Calculated properties

Task: estimate the r2SCAN result for the (001) surface plane of tetragonal Ba2MgIn7 (P-4m2, no. 115) (In-terminated, with MgIn beneath and, on the other side, Ba-terminated, with In beneath).
Answer: mean surface excess energy per unit area 0.77 J/m^2 and mean direction-averaged surface stress (tensile positive) 0.1 N/m

Q: What does r2SCAN give for the (101) surface plane of tetragonal Ag6GeO4(SO4) (I41/amd, no. 141) (O-terminated, with 2 Ag, 2 O and O beneath and, on the other side, O-terminated, with Ag beneath)?
A: The mean surface excess energy per unit area is 0.56 J/m^2 and the mean direction-averaged surface stress (tensile positive) is 0.9 N/m.

Q: What does r2SCAN give for the (0001) surface plane of C14 HfFe2 (Hf-terminated, with Fe beneath and, on the other side, terminated by 3 Fe, with Hf beneath)?
A: The mean surface excess energy per unit area is 2.60 J/m^2 and the mean direction-averaged surface stress (tensile positive) is 1.3 N/m.

Task: estimate the r2SCAN result for the (10-10) surface of MoN2 (P-6m2) (ending in Mo over 2 N and, on the other side, ending in 2 N over Mo).
Answer: mean surface excess energy per unit area 2.82 J/m^2 and mean direction-averaged surface stress (tensile positive) 2.3 N/m

Task: estimate the r2SCAN result for the (101) surface plane of tetragonal TmMn12 (I-4m2, no. 119) (Mn-terminated, with 2 Mn beneath and, on the other side, Mn-terminated, with TmMn2 beneath).
Answer: mean surface excess energy per unit area 1.79 J/m^2 and mean direction-averaged surface stress (tensile positive) 0.5 N/m

Q: What does r2SCAN give for the (100) surface plane of cubic Laves phase HfCr2 (terminated by 2 Cr, with Hf beneath and, on the other side, Hf-terminated, with 2 Cr beneath)?
A: The mean surface excess energy per unit area is 2.37 J/m^2 and the mean direction-averaged surface stress (tensile positive) is -0.4 N/m.

Q: What does r2SCAN give for the (0001) surface of LaRh6Ge4 (P-6m2) (ending in Rh3Ge3 over LaRh3Ge and, on the other side, ending in LaRh3Ge over Rh3Ge3)?
A: The mean surface excess energy per unit area is 1.89 J/m^2 and the mean direction-averaged surface stress (tensile positive) is 2.7 N/m.

Task: estimate the r2SCAN result for the (100) surface of CaMn4Al8 (I4/mmm) (ending in CaAl4 over Al and, on the other side, ending in Al over Al and 4 Mn).
Answer: mean surface excess energy per unit area 1.34 J/m^2 and mean direction-averaged surface stress (tensile positive) 0.3 N/m

Task: estimate the r2SCAN result for the (111) surface of Co2VGa (Fm-3m) (ending in V over Co and, on the other side, ending in Co over Ga).
Answer: mean surface excess energy per unit area 2.91 J/m^2 and mean direction-averaged surface stress (tensile positive) 2.1 N/m

Q: What does r2SCAN give for the (100) surface plane of monoclinic TeSeO4 (Cc, no. 9) (O-terminated, with TeSeO2 beneath)?
A: The mean surface excess energy per unit area is 0.38 J/m^2 and the mean direction-averaged surface stress (tensile positive) is 0.0 N/m.

Q: What does r2SCAN give for the (0001) surface plane of hexagonal Y10RhAl3 (P63/mmc, no. 194) (Y-terminated, with 3 Y beneath and, on the other side, terminated by 3 Y, with Y3RhAl3 beneath)?
A: The mean surface excess energy per unit area is 1.25 J/m^2 and the mean direction-averaged surface stress (tensile positive) is 0.9 N/m.

Task: estimate the r2SCAN result for the (110) surface of Pd2PbBi (Cm) (ending in Bi over Pd and, on the other side, ending in Pd over Pb).
Answer: mean surface excess energy per unit area 0.61 J/m^2 and mean direction-averaged surface stress (tensile positive) 1.5 N/m